GGA-PBEsol gives vanadium aluminum carbide (V3AlC) (space group Pm-3m) a conventional cell volume (5 atoms) of 61.50 Å³.
HSE06+D3 gives lacunar spinel GaMo4S8 (space group F-43m) a conventional cell volume (Z = 4) of 883.0 Å³.
N12 predicts that zirconium molybdenum chromium nitride (ZrMoCrN3) (space group Imm2) has a conventional cell volume (12 atoms) of 120.3 Å³.
r2SCAN+rVV10 predicts that Ca3Cu3Ga8 (space group Immm) has a conventional cell volume (Z = 2) of 491.4 Å³.
HSE gives V2IrC (space group R3m) a conventional cell volume (hexagonal axes, Z = 3) of 133.8 Å³ and a volume per atom of 11.15 Å³.
HSE gives radium molybdenum oxide (Ra2MoO5) (space group Pna21) a conventional cell volume (32 atoms) of 539.2 Å³.
SevenNet-0 (machine-learned potential) predicts that ordered Hf0.5Zr0.5C (space group R-3m) has a conventional cell volume (hexagonal axes) of 154.4 Å³ and a number of atoms in the cell of 12.
PET-OMat-S (machine-learned potential) gives beryllium magnesium zinc telluride (BeMgZn2Te4) (space group P-42m) a conventional cell volume of 231.4 Å³ and a number of formula units Z of 1.
r2SCAN+rVV10 gives Ba2CaAs2 (space group P21/c) a conventional cell volume (Z = 4) of 703.4 Å³ and a volume per atom of 35.17 Å³.
r²SCAN predicts that intermetallic PuSn3 (space group Pm-3m) (remark: not the ground state) has a conventional cell volume (Z = 1) of 102.0 Å³ and a volume per atom of 25.51 Å³.
GGA-PBEsol predicts that InGa2As2Sb (space group P3m1) has a conventional cell volume (Z = 1) of 159.1 Å³.
r2SCAN+rVV10 predicts that Hg3SCl2 (space group P-1) has a conventional cell volume (Z = 2) of 314.0 Å³.
r²SCAN gives LiSiON (space group P3m1) a conventional cell volume (4 atoms) of 37.48 Å³.
MACE-MPA-0 (machine-learned potential) gives Ta3NbSe16I2 (space group F222) a conventional cell volume (88 atoms) of 2539 Å³.
PET-OMat-S (machine-learned potential) gives Y3Zn2Si4 (space group C2/m) a conventional cell volume of 346.5 Å³, a number of atoms in the cell of 18 and a volume per atom of 19.25 Å³.
r²SCAN gives barium silver fluoride (BaAgF5) (space group P-1) a conventional cell volume (14 atoms) of 220.2 Å³.
r²SCAN predicts that A15 Mo3Pt (space group Pm-3n) has a conventional cell volume of 124.3 Å³ and a number of formula units Z of 2.
GGA-PBE predicts that Yb2CdS4 thiospinel has a conventional cell volume (Z = 8) of 1406 Å³.
PET-OMAD-S (machine-learned potential) gives vanadium aluminum boride (VAlB) (space group Cmcm) a conventional cell volume of 128.3 Å³ and a number of atoms in the cell of 12.
r²SCAN gives ordered Al0.5In0.5P0.25As0.25Sb0.5 (space group Amm2) a conventional cell volume of 447.8 Å³, a number of atoms in the cell of 16 and a volume per atom of 27.99 Å³.
GGA-PBEsol predicts that AsTaO4 (space group Cm) has a conventional cell volume of 167.2 Å³ and a number of formula units Z of 2.
GGA-PBE gives GaAlNP (space group R3m) a conventional cell volume (hexagonal axes, 12 atoms) of 191.3 Å³ and a volume per atom of 15.95 Å³.
r²SCAN predicts that K2Sr(SO4)2 (space group C2) has a conventional cell volume (26 atoms) of 357.5 Å³ and a volume per atom of 13.75 Å³.
r2SCAN+rVV10 gives Si2BP (space group I-42d) a conventional cell volume of 242.1 Å³, a number of atoms in the cell of 16 and a volume per atom of 15.13 Å³.
r2SCAN0 predicts that lithium aluminum fluoride (Li3AlF6) (space group P-3c1) has a conventional cell volume (60 atoms) of 553.2 Å³.
r2SCAN+D3(BJ)-ATM predicts that intermetallic AuInAg2 (space group P4mm) has a conventional cell volume of 74.26 Å³ and a number of atoms in the cell of 4.
r²SCAN gives B2 TiCu (space group Pm-3m) a conventional cell volume of 28.74 Å³, a number of formula units Z of 1 and a volume per atom of 14.37 Å³.
r2SCAN+rVV10+SOC gives cadmium gold fluoride (CdAu2F8) (space group C2/m) a conventional cell volume of 322.8 Å³, a number of formula units Z of 2 and a volume per atom of 14.67 Å³.
r²SCAN predicts that MgGaF5 (space group P-1) has a conventional cell volume (14 atoms) of 165.3 Å³.
r²SCAN predicts that intermetallic Nb6ZnSn (space group Cmmm) has a conventional cell volume (16 atoms) of 285.6 Å³.
r2SCANh gives Ba4AsTe2Br (space group I4/mmm) a conventional cell volume (Z = 2) of 667.0 Å³ and a volume per atom of 41.69 Å³.
r2SCAN+rVV10 predicts that francium zinc arsenide (Fr4ZnAs2) (space group R-3m) has a conventional cell volume (hexagonal axes) of 972.5 Å³ and a number of atoms in the cell of 21.